With r2SCAN+rVV10 shifted to the HSE06 gap, we obtain for orthorhombic molybdenum difluoride dioxide [No. 26] a photon energy at which the direct absorption coefficient reaches 1 μm⁻¹ of 5.08 eV, a calculated blueshift of the absorption onset from the bandgap of 1.06 eV, a photon energy at which the direct absorption coefficient reaches 10 μm⁻¹ of 5.17 eV, a 589 nm absorption coefficient due to k-conserving transitions of 0.00 per μm and an ideal solar cell efficiency η (thickness L = 0.5 μm, direct absorption) of 0.0 %.
Calculations on tetragonal TaRu5Si4 [No. 123] with PET-MAD-S 1.6 (machine-learned potential) yield a ΔEf of -0.62 eV/atom.
With r2SCAN+rVV10, we obtain for tetragonal K5CuPoO2 [No. 123] an average Bader charge of K of 0.77 e, an average Bader charge of Cu of 0.26 e, an average Bader charge of Po of -1.47 e and an average Bader charge of O of -1.33 e.
Calculations on monoclinic AgCu2F4 [No. 15] with HSE06 hybrid DFT yield a calculated smallest direct band-gap energy Eg,dir of 0.39 eV.
With HSE06 hybrid DFT, we obtain for Zr substituting for Cd in chalcopyrite CdSiAs2 [I-42d] (1 in 8) a calculated largest gap near EF of 0.655 eV, a calculated ε(lowest unoccupied) − ε(highest occupied) of 0.386 eV, a total spin magnetic moment of the cell of 2 Bohr magnetons and a maximum local spin moment of 0.945 Bohr magnetons. As measured, undoped CdSiAs2 (I-42d) has a band gap of 1.6 eV.
With WC, we obtain for tetragonal Na2ZnSnSe4 [No. 121] (P = 2 GPa) a hole eff. mass (directional harmonic avg.) of 0.541 m₀.
Calculations on a (11-20)-oriented surface of rhombohedral Zn2Sc2O5 [No. 160] (Zn2Sc2O5 termination above Zn2Sc2O5, from the bulk band edges) with r2SCAN meta-GGA yield a surface ionization potential of 5.35 eV.
With HSE06 hybrid DFT, we obtain for hexagonal Mn3Sn [No. 194] a ΔEf of -0.05 eV/atom.
Calculations on orthorhombic Li2CuN [No. 62] with r2SCAN meta-GGA yield a ΔEf of -0.37 eV/atom.
With r2SCAN meta-GGA, we obtain for Y5Sb3O14 [Pm] a ΔEf of -2.93 eV/atom.
With r2SCAN with HSE06 band edges, we obtain for a F dopant on an O site in tetragonal strontium gallium tantalate [No. 87] (8h site at (0.22, 0.28, 0)) (remark: further charges may be stable) a (+/0) CTL above the VBM of 4.66 eV and a (+/0) CTL below the CBM of 1.00 eV.
With r2SCAN and r2SCAN+rVV10, we obtain for hexagonal ordered Ga0.75Al0.25Se [No. 186] a highest infrared-active longitudinal optical mode frequency of 418 cm⁻¹.
With r2SCAN meta-GGA, we obtain for Hf6Fe5Ir [Cmmm] a mean formation energy of a set of vacancies of 1.76 eV.
With DFT (PBEsol), we obtain for a (001)-oriented surface of cubic ordered Ba0.5Sr0.5 [No. 227] (9.6 Å thin film) (remark: doubtful) a near-Fermi-level density of states (DOS, window half-width ≈ 0.2 eV) of 1.461 states/eV per atom.
With r2SCAN+rVV10, we obtain for orthorhombic FrDyCdSe3 [No. 63] a hole effective mass along [100] of 0.36 m₀, a hole effective mass along [001] of 1.4 m₀ and a hole effective mass along the b axis of 4.5 m₀.
Calculations on tetragonal FrRbTl2Cl8 [No. 82] with r2SCAN+rVV10 yield an energy offset between the first and second valence bands of 0.00 eV.
Calculations on tetragonal AuGaS2 [No. 122] with r2SCAN meta-GGA yield an atomic volume of 21.1 Å³/atom.
With r2SCAN+rVV10, we obtain for the rhombohedral LiCoO2(10-14)/cubic MgAl2O4(100) interface a W_sep of 0.692 J/m2, a minimum distance across the interface d_min of 1.86 angstrom and an interface dipole barrier of -0.526 eV.
Calculations on the 119Sn nuclear gamma resonance (NGR) spectrum of tetragonal Ca2MgSn [No. 123] with r2SCAN meta-GGA yield a Sn Mössbauer isomer shift with respect to CaSnO3 or SnO2 of 1.95 mm/s, an electric quadrupole splitting at the tin nucleus of 0.31 mm/s, an electric field gradient Vzz at Sn of -3.70 ×10²¹ V/m² and an asymmetry parameter of the electric field gradient at Sn of 0.00.
Calculations on orthorhombic CsTlPuO4 [No. 74] with r2SCAN meta-GGA yield a shortest Pu–O bond length of 1.87 angstrom, a shortest Tl–O bond length of 2.79 angstrom and a shortest Cs–O bond length of 2.91 angstrom.
With HSE06 hybrid DFT, we obtain for triclinic Mn2CrO4 [No. 2] a largest absolute integrated magnetization in any Mn atomic sphere of 4.03 Bohr magnetons and a largest absolute integrated magnetization in any Cr atomic sphere of 2.47 Bohr magnetons.
With DFT (PBEsol), we obtain for ZrTiGe2Si2 [C2] an electrical resistivity at 300 K of 14.1 uOhm cm.
Calculations on tetragonal NaAgF4 [No. 140] with r2SCAN meta-GGA yield an elastic constant C11 of 66.1 GPa, an elastic constant C12 of 30.4 GPa, an elastic constant C13 of 27.0 GPa, an elastic constant C33 of 78.3 GPa, an elastic constant C44 of 21.8 GPa and an elastic constant C66 of 29.1 GPa.
With r2SCAN+U, we obtain for Cu2MgMn3O8 [P4332] an atomic volume of 10.2 Å³/atom.